DFT results

r²SCAN+U shifted to the HSE06 gap run on monoclinic Na6Ni3MnSb2O12 (P2) finished: index of refraction at 589 nm for light polarized perpendicular to the ab-plane = 1.81, refractive index n along [010] at λ = 589 nm = 1.90, index of refraction along a at a wavelength of 589 nm = 1.91
r²SCAN+U shifted to the HSE06 gap run on rhombohedral MgNi4O8 (R-3m) finished: refractive index for 589 nm light polarised normal to the c axis = 2.99, refractive index for 589 nm light polarised parallel to the c-axis = 2.53
r²SCAN shifted to the HSE06 gap run on K2Ba2NpO6 (C2/m) finished: index of refraction at 589 nm for light polarized perpendicular to the ab-plane = 1.73, index of refraction along a at a wavelength of 589 nm = 1.81, refractive index n along [010] at λ = 589 nm = 1.84
r²SCAN shifted to the HSE06 gap + SOC run on monoclinic CsUO3Br (P21/m) finished: n(589 nm) at 20° from the a axis = 1.88, RI at 589 nm (35° from the c axis) = 1.92, refractive index n along [010] at λ = 589 nm = 2.01
r²SCAN+rVV10 shifted to the HSE06 gap run on tetragonal MnAl2Te4 (I-4) finished: refractive index for 589 nm light polarised normal to the c axis = 2.84, refractive index for 589 nm light polarised parallel to the c-axis = 2.83
r²SCAN shifted to the HSE06 gap run on trigonal KBeAlH6 (P312) finished: refractive index for 589 nm light polarised normal to the c axis = 1.88, refractive index for 589 nm light polarised parallel to the c-axis = 1.76
r²SCAN+U shifted to the HSE06 gap run on Na3ScCr2O6 (C2/m) finished: index of refraction at 589 nm for light polarized perpendicular to the ab-plane = 1.84, index of refraction along a at a wavelength of 589 nm = 1.98, refractive index n along [010] at λ = 589 nm = 1.98
r²SCAN shifted to the HSE06 gap run on rhombohedral Cs2PtU3O12 (R-3m) finished: refractive index for 589 nm light polarised normal to the c axis = 2.18, refractive index for 589 nm light polarised parallel to the c-axis = 2.28
r²SCAN shifted to the HSE06 gap run on rhombohedral Mg2AlCr3S8 (R-3m) finished: refractive index for 589 nm light polarised normal to the c axis = 2.70, refractive index for 589 nm light polarised parallel to the c-axis = 2.64
r²SCAN shifted to the HSE06 gap run on triclinic K5Tl(CO3)Se3 (P-1) finished: index of refraction at 43° to the b-axis for a wavelength of 589 nm = 2.09, n(589 nm) at 41° from the a axis = 2.22, RI at 589 nm (37° from the c axis) = 2.26
r²SCAN+rVV10 shifted to the HSE06 gap run on monoclinic KNaAgP (P21/m) finished: RI at 589 nm (37° from the c axis) = 2.78, n(589 nm) at 50° from the a axis = 3.31, refractive index n along [010] at λ = 589 nm = 4.56
r²SCAN+rVV10 shifted to the HSE06 gap run on C11H14ClNO2 (P21) finished: n(589 nm) at 22° from the a axis = 1.64, refractive index n along [010] at λ = 589 nm = 1.72, RI at 589 nm (42° from the c axis) = 1.83
r²SCAN shifted to the HSE06 gap run on Na2NbPN4 (I-4) finished: refractive index for 589 nm light polarised normal to the c axis = 2.27, refractive index for 589 nm light polarised parallel to the c-axis = 2.28
r²SCAN shifted to the HSE06 gap run on orthorhombic Fr2Li3GaO4 (Ibam) finished: index of refraction along a at a wavelength of 589 nm = 1.85, refractive index n along [010] at λ = 589 nm = 1.85, refractive index for 589 nm light polarised parallel to the c-axis = 1.87
r²SCAN+U shifted to the HSE06 gap run on CaAcMo2O8 (I-4) finished: refractive index for 589 nm light polarised normal to the c axis = 2.20, refractive index for 589 nm light polarised parallel to the c-axis = 2.09
r²SCAN+U shifted to the HSE06 gap run on monoclinic Na2MnGa2O6 (C2/m) finished: index of refraction at 589 nm for light polarized perpendicular to the ab-plane = 1.86, index of refraction along a at a wavelength of 589 nm = 2.06, refractive index n along [010] at λ = 589 nm = 2.08
r²SCAN shifted to the HSE06 gap run on Ba3Ir(CN)3 (P63/m) finished: refractive index for 589 nm light polarised normal to the c axis = 3.27, refractive index for 589 nm light polarised parallel to the c-axis = 2.57
r²SCAN+rVV10 shifted to the HSE06 gap run on C8H10CdCl2N4 (Pc) finished: refractive index for 589 nm light polarised parallel to the c-axis = 1.65, refractive index n along [010] at λ = 589 nm = 1.76, refractive index n at 589 nm for polarisation normal to (100) = 1.86
r²SCAN+rVV10 shifted to the HSE06 gap run on VO2F (Pnma) finished: index of refraction along a at a wavelength of 589 nm = 2.01, refractive index n along [010] at λ = 589 nm = 2.18, refractive index for 589 nm light polarised parallel to the c-axis = 2.28
r²SCAN+rVV10 shifted to the HSE06 gap run on triclinic CuC10O2N2H8S2 (P-1) finished: n(589 nm) at 37° from the a axis = 1.61, index of refraction at 39° to the b-axis for a wavelength of 589 nm = 2.09, RI at 589 nm (51° from the c axis) = 2.27
r²SCAN shifted to the HSE06 gap run on orthorhombic RbRa2BiO5 (Immm) finished: index of refraction along a at a wavelength of 589 nm = 2.05, refractive index n along [010] at λ = 589 nm = 2.06, refractive index for 589 nm light polarised parallel to the c-axis = 2.13
r²SCAN+rVV10 shifted to the HSE06 gap run on monoclinic CaYbI4 (C2/m) finished: refractive index n at 589 nm for polarisation normal to (100) = 1.90, refractive index n along [010] at λ = 589 nm = 1.98, refractive index for 589 nm light polarised parallel to the c-axis = 1.98
r²SCAN shifted to the HSE06 gap run on monoclinic K2Y(CO3)(PO4) (P21/m) finished: refractive index n along [010] at λ = 589 nm = 1.51, n(589 nm) at 12° from the a axis = 1.55, RI at 589 nm (13° from the c axis) = 1.58
r²SCAN+U+rVV10 shifted to the HSE06 gap run on monoclinic WOF3 (C2/m) finished: RI at 589 nm (30° from the c axis) = 1.36, n(589 nm) at 30° from the a axis = 1.85, index of refraction at 4° to the b-axis for a wavelength of 589 nm = 1.87
r²SCAN+U shifted to the HSE06 gap run on SrFe2(SO3)4 (P2/m) finished: n(589 nm) at 45° from the a axis = 1.91, RI at 589 nm (43° from the c axis) = 1.94, index of refraction at 6° to the b-axis for a wavelength of 589 nm = 1.96
r²SCAN shifted to the HSE06 gap + SOC run on trigonal BaAgIrF6 (P312) finished: refractive index for 589 nm light polarised normal to the c axis = 1.60, refractive index for 589 nm light polarised parallel to the c-axis = 1.58
r²SCAN shifted to the HSE06 gap + SOC run on orthorhombic Bi3AsO7 (C2221) finished: index of refraction along a at a wavelength of 589 nm = 2.62, refractive index n along [010] at λ = 589 nm = 2.67, refractive index for 589 nm light polarised parallel to the c-axis = 2.65
r²SCAN shifted to the HSE06 gap run on monoclinic La2Bi4O9 (C2) finished: refractive index n at 589 nm for polarisation normal to (100) = 2.39, refractive index n along [010] at λ = 589 nm = 2.45, refractive index for 589 nm light polarised parallel to the c-axis = 2.49
r²SCAN+rVV10 shifted to the HSE06 gap run on NaLiGe2Cl6 (R3) finished: refractive index for 589 nm light polarised normal to the c axis = 1.89, refractive index for 589 nm light polarised parallel to the c-axis = 1.86
r²SCAN+rVV10 shifted to the HSE06 gap run on monoclinic C18H17IO3 (P21) finished: refractive index n along [010] at λ = 589 nm = 1.72, n(589 nm) at 40° from the a axis = 1.79, RI at 589 nm (38° from the c axis) = 2.01
r²SCAN+U shifted to the HSE06 gap run on Sr2CrSbO6 (P21/c) finished: principal refractive index at 589 nm approximately along b* = 2.00, index of refraction at 589 nm for light polarized perpendicular to the ab-plane = 2.00, n(589 nm) at 6° from the a axis = 2.01
r²SCAN+U shifted to the HSE06 gap run on triclinic Sr3PaV2O9 (P1) finished: n(589 nm) at 31° from the a axis = 1.94, RI at 589 nm (31° from the c axis) = 2.09, principal refractive index at 589 nm approximately along b* = 2.61